Calculated properties

Compound, Symmetry, Method, Result
CrO2, Pnma, r2SCAN, unit cell volume (12 atoms) 124.0 Å³
Bi5Br9F6, P3, PBE, unit-cell volume (Z = 1) 559.4 Å³
TlBa3Br, P21/m, r²SCAN+rVV10, unit cell volume (Z = 2) 434.7 Å³
Ta2Mo8AlNi, P-1, HSE06, unit cell volume 185.1 Å³; number of formula units Z 1
ordered CoGe0.25Si0.75, Pm, PBEsol, volume of the unit cell (8 atoms) 93.07 Å³
C13H10N4O5, C2, r²SCAN+D3(BJ)-ATM, volume of the conventional unit cell (64 atoms) 615.3 Å³
RbCuF4, P4/mbm, r2SCAN, conventional cell volume 172.7 Å³; number of atoms in the cell 12
Bi2InAg, Immm, PET-OMAD-S (machine-learned potential), cell volume 214.9 Å³; number of atoms in the cell 8; volume per atom 26.87 Å³